Compound  Space group  Theory  Remark  Result
Mg4KP3  Cmcm, no. 63  r2SCAN meta-GGA  -  cell volume 722.9 Å³; number of formula units Z 4; volume per atom 22.59 Å³
BaSrHf2O6  R3m  r2SCAN meta-GGA  doubtful  cell volume (hexagonal axes, 30 atoms) 424.3 Å³
Ca3Ti2SnO9  Cm  DFT (PBE)  -  cell volume 398.6 Å³; number of atoms in the cell 30; volume per atom 13.29 Å³
BaSr8CaBe4Ti2N12  P4/nmm  r2SCAN meta-GGA  -  cell volume 928.5 Å³; number of atoms in the cell 56
SnGaHf4C2  P-6m2, no. 187  DFT (PBEsol)  -  cell volume (Z = 1) 131.4 Å³; volume per atom 16.43 Å³
NiCo3Fe4  P4/mmm, no. 123  MACE-MPA-0 (machine-learned potential)  -  cell volume (8 atoms) 93.56 Å³; volume per atom 11.70 Å³
KO2Cl  C2/c, no. 15  HSE06 hybrid DFT  -  cell volume (Z = 4) 346.2 Å³
PbB2O4  Ama2, no. 40  r2SCAN meta-GGA  -  cell volume (28 atoms) 278.0 Å³; volume per atom 9.930 Å³
InCu2Er2  P4/mbm, no. 127  r2SCAN meta-GGA  -  cell volume 202.6 Å³; number of formula units Z 2
PdCu  P3m1, no. 156  r2SCAN+SOC  -  cell volume 53.49 Å³; number of formula units Z 2
Pd2CsBr5  C2/c, no. 15  r2SCAN+rVV10  -  cell volume 964.2 Å³; number of formula units Z 4; volume per atom 30.13 Å³
AlCuZr2  P4/mmm, no. 123  SOGGA  -  cell volume (4 atoms) 69.95 Å³